Calculated properties

Compound & Space group & System & Functional & Remark & Result \\
\hline
monoclinic hafnium oxide & P2$_1$/c, monoclinic & nearest-neighbor $\mathrm{Li_{i}}$–$\mathrm{Y_{Hf}}$ pair & r²SCAN & some electrons of Y_Hf–Li_i(-2) may be the host's own & metastable (-/2-) level relative to the valence band maximum 4.83 eV \\
monoclinic zirconia & P2$_1$/c, monoclinic & nearest-neighbor $\mathrm{Ta_{Zr}}$–$\mathrm{Si_{Zr}}$ pair & HSE06 & - & metastable (+/0) level relative to the valence band maximum 4.73 eV; metastable (+/0) level's depth below the conduction band minimum 0.48 eV; metastable (0/-) level relative to the valence band maximum 4.65 eV; metastable (0/-) level's depth below the conduction band minimum 0.55 eV \\
wurtzite aluminum nitride & P6$_3$mc, hexagonal & nearest-neighbor $\mathrm{Mg_{Al}}$–$\mathrm{C_{N}}$ pair & HSE06 & C_N–Mg_Al(+4) can rearrange into a lower defect; C_N–Mg_Al(+4) may not be converged & metastable (4+/3+) level relative to the valence band maximum 1.05 eV; metastable (4+/3+) level's depth below the conduction band minimum 4.54 eV \\
zircon-type ZrSiO$_4$ & - & nearest-neighbor $\mathrm{N_{O}}$–$\mathrm{Al_{Si}}$ pair & r²SCAN & Al_Si–N_O(+6) has rearranged away from the named sites; Al_Si–N_O(+6) may not be converged & metastable (6+/5+) level relative to the valence band maximum 0.68 eV \\
alpha-quartz silica & - & nearest-neighbor $\mathrm{Ge_{Si}}$–$\mathrm{Ge_{Si}}$ pair & HSE06 & Ge_Si–Ge_Si(-2) has rearranged away from the named sites; some electrons of Ge_Si–Ge_Si(-2) may be the host's own; the host may rearrange around Ge_Si–Ge_Si(-2) & metastable (-/2-) level relative to the valence band maximum 7.00 eV; metastable (-/2-) level's depth below the conduction band minimum 0.78 eV \\
HfSiO$_4$ (hafnium silicate) & I4$_1$/amd, tetragonal & nearest-neighbor $\mathrm{V_{Si}}$–$\mathrm{F_{O}}$ pair & r²SCAN & the host may rearrange around F_O–v_Si(0); F_O–v_Si can rearrange into a lower defect & metastable (0/-) level relative to the valence band maximum 2.17 eV \\
wurtzite gallium nitride & P6$_3$mc, hexagonal & nearest-neighbor $\mathrm{Be_{i}}$–$\mathrm{As_{N}}$ pair & r²SCAN & the host may rearrange around As_N–Be_i(0) & metastable (+/0) level relative to the valence band maximum 2.22 eV \\
bixbyite indium oxide & Ia$\bar{3}$, cubic & nearest-neighbor $\mathrm{Ge_{In}}$–$\mathrm{C_{O}}$ pair & r²SCAN & the host may rearrange around C_O–Ge_In(+5); C_O–Ge_In(+5) may not be converged & metastable (6+/5+) level relative to the valence band maximum -0.23 eV; metastable (5+/4+) level relative to the valence band maximum 0.82 eV \\
beta-Ga2O3 & C2/m & S on O's site next to interstitial H & r²SCAN & - & metastable (4+/3+) level relative to the valence band maximum -0.46 eV; metastable (3+/2+) level relative to the valence band maximum 0.68 eV; metastable (2+/+) level relative to the valence band maximum 0.07 eV \\
cubic diamond (carbon) & - & nearest-neighbor $\mathrm{S_{C}}$–$\mathrm{N_{C}}$ pair & r²SCAN & - & metastable (+/0) level relative to the valence band maximum 3.67 eV \\
HfZrO$_4$ (HZO) & Pc, monoclinic & nearest-neighbor $\mathrm{W_{Hf}}$–$\mathrm{Sc_{Hf}}$ pair, ordered alloy & HSE06 & some electrons of Sc_Hf–W_Hf(-4) may be the host's own & metastable (3-/4-) level relative to the valence band maximum 5.10 eV; metastable (3-/4-) level's depth below the conduction band minimum 0.48 eV \\
alpha-alumina & R$\bar{3}$c, rhombohedral & $\mathrm{Si_{Al}}$ defect & HSE06 & - & metastable (+/0) level relative to the valence band maximum 7.66 eV; metastable (+/0) level's depth below the conduction band minimum 0.45 eV; metastable (0/-) level relative to the valence band maximum 6.43 eV; metastable (0/-) level's depth below the conduction band minimum 1.68 eV \\